{"formula": "spinel CdGa2O4", "sg": "Fd-3m", "xc": "r2SCAN", "cell volume [Å³]": 639.1, "number of formula units Z": 8}
{"formula": "NaLiHgF6", "sg": "#149", "xc": "HSEsol", "unit cell volume (9 atoms) [Å³]": 118.5}
{"formula": "ordered PbGe0.25Sn0.75", "sg": "#38", "xc": "HISS+SOC", "unit cell volume [Å³]": 573.4, "number of atoms in the cell": 16}
{"formula": "IrB", "sg": "#129", "xc": "rSCAN", "volume of the conventional unit cell [Å³]": 42.70, "number of formula units Z": 2}
{"formula": "Ru2Si", "sg": "#62", "xc": "r2SCAN", "unit cell volume (12 atoms) [Å³]": 155.9, "volume per atom [Å³]": 12.99}
{"formula": "HfZrCN", "sg": "#123", "xc": "PET-OMAD-S (machine-learned potential)", "unit-cell volume (4 atoms) [Å³]": 48.02}
{"formula": "La2Pd2In", "sg": "#127", "xc": "r2SCAN", "unit cell volume (Z = 2) [Å³]": 248.7}
{"formula": "Cu3In", "sg": "#194", "xc": "PBEsol", "unit cell volume [Å³]": 109.0, "number of atoms in the cell": 8, "volume per atom [Å³]": 13.62}
{"formula": "PdLiIn2", "sg": "#225", "xc": "MACE-MPA-0 (machine-learned potential)", "unit cell volume (16 atoms) [Å³]": 290.9}
{"formula": "KLiMg3O4", "sg": "#8", "xc": "r2SCAN", "unit cell volume (Z = 2) [Å³]": 220.3}
{"formula": "Sc4In2YGaN8", "sg": "#71", "xc": "PET-OMAD-S+D3(BJ) (machine-learned potential)", "unit cell volume (32 atoms) [Å³]": 367.5}
{"formula": "Cr2AsTe6", "sg": "#162", "xc": "PBEsol", "cell volume V [Å³]": 227.1, "number of atoms in the cell": 9, "volume per atom [Å³]": 25.24}